| Compound | Space group | Functional | Remark | Result |
|---|---|---|---|---|
| CaCdLaAg | P4mm, #99 | PET-OMat-S (machine-learned potential) | - | unit cell volume 113.5 Å³; number of formula units Z 1; volume per atom 28.36 Å³ |
| PdPtZn | Pm, #6 | r²SCAN | - | unit cell volume 86.46 Å³; number of formula units Z 2; volume per atom 14.41 Å³ |
| TaCuCo2 | P4/mmm | SevenNet-0 (machine-learned potential) | doubtful: it relaxed to a cell whose proportions differ from the given one's by over 8% | volume of the conventional unit cell (4 atoms) 49.55 Å³ |
| Ti6SnPb | Amm2, #38 | BEEF-vdW | - | unit cell volume 293.8 Å³; number of atoms in the cell 16 |
| carbon diselenide (CSe2) | Pbcn, #60 | PET-OMAD-S+D3(BJ) (machine-learned potential) | - | cell volume 296.7 Å³; number of formula units Z 4; volume per atom 24.73 Å³ |
| CoGe3 | P4_2/mnm, #136 | PET-OMat-S (machine-learned potential) | - | unit cell volume (16 atoms) 276.5 Å³ |
| cubic barium metatitanate | Pm-3m, #221 | PBEsol | - | unit cell volume (Z = 1) 62.70 Å³ |
| ScZrN2 | P4/mmm | r2SCAN+rVV10 | - | cell volume V 46.52 Å³; number of atoms in the cell 4; volume per atom 11.63 Å³ |